r²SCAN run on Mn2ScSe3 (space group C2/m) finished: atomic volume = 20.2 Å³/atom